Calculated properties

NbSe2 (space group Cmcm) by rVV10 -> computed band gap 0.00 eV [observed: NbSe2 (trigonal prismatic polymorph): band gap 0 eV (a metal, no gap)]
orthorhombic tellurium hexafluoride by r2SCAN+rVV10 -> electron effective mass 1.10 m_e
lanthanum platinum aluminum germanide LaPtAlGe2 (space group I4mm, no. 107) by DFT (r2SCAN) -> field gradient Vzz (La) 4.03 ×10²¹ V/m², field gradient's asymmetry (La) 0.00, quadrupole coupling size (La) 20.1 MHz, highest NQR line (La) 4.30 MHz, field gradient Vzz (Al) -2.52 ×10²¹ V/m², field gradient's asymmetry (Al) 0.00
Rb2GeO3 (space group P21/c, no. 14) by DFT (r2SCAN) -> mean Bader basin volume (Rb) 26.8 Å³, mean Bader basin volume (Ge) 8.5 Å³, mean Bader basin volume (O) 18.7 Å³
C16H15N2O3P (space group P-1, no. 2) by r2SCAN+rVV10 -> electrons per atom (filled shells, C 2p) 2.9, band centre from the valence band top (filled shells, C 2p) -4.48 eV, electrons per atom (filled shells, H 1s) 0.7, band centre from the valence band top (filled shells, H 1s) -5.70 eV, electrons per atom (filled shells, P 3p) 1.3, band centre from the valence band top (filled shells, P 3p) -5.00 eV
C4H4BaO6 (space group P21/c) by r2SCAN+rVV10 shifted to the HSE06 gap -> onset of direct absorption at 1 per μm 6.51 eV, computed onset above band gap 0.15 eV, onset of direct absorption at 10 per μm 7.23 eV, direct absorption at 589 nm 0.00 per μm, efficiency of an ideal solar cell 0.5 μm thick by direct absorption 0.0 %
TiNiAs (space group Pnma) by DFT (r2SCAN) -> resistivity times mean free path along worst axis 30.0 ×10⁻¹⁶ Ω m²
SrCdBi2 intermetallic (space group I4/mmm, no. 139), conduction-band electrons by r2SCAN + spin-orbit coupling (remark: The undoped crystal's own electrons and holes change the coefficient by 10 μV/K or more up to 10²⁰ per cm³ at 300 K, up to 10²⁰ at 600 K and up to 10²¹ at 900 K, and the second set's often at heavier doping and lower temperature too. Those values hang on the overlap, and on giving electrons and holes the same relaxation time. r2SCAN can close a real gap. HSE06 gives these bands no gap) -> Seebeck coefficient at 900 K (doping 1e+18 per cm³) -75 μV/K, Seebeck coefficient at 900 K (doping 1e+19 per cm³) -76 μV/K, Seebeck coefficient at 900 K (doping 1e+20 per cm³) -76 μV/K, Seebeck coefficient at 900 K (doping 1e+21 per cm³) -44 μV/K
Al2SiS (space group I-42d, no. 122), neutral Si vacancy defect, Si-rich by DFT (r2SCAN) -> change of net moment 0.0 μB
Sr2CrNbO6 (space group Fm-3m), (100) surface, ending in CrNbO4 over Sr2O2, from the bulk band edges by hybrid DFT (HSE06) -> surface ionization energy 5.91 eV
lanthanum gallium germanide La2Ga3Ge (space group Pmm2, no. 25) by DFT (r2SCAN) -> interband ε2 (3 eV) 17, interband ε2 (5 eV) 9.1
interface between Hf2Ta2O9 and GaN by dielectric-dependent PBE0 (remark: a learned potential made the glass) -> computed insulator gap 5.88 eV